DFT results

compound	symmetry	method	remark	result
Ba2CeGaS5	Cmc21	r2SCAN+rVV10	-	calculated band gap 0.1 eV
Li2PdGe	F-43m, #216	r2SCAN+rVV10	-	K0 85 GPa
Al5InP2As4	P3m1, #156	HLE17	-	median energy of optical excitations 5.065 eV
MgMn3STe3	Amm2, #38	r²SCAN	not the ground state; doubtful	average electron effective mass 1.74 m_0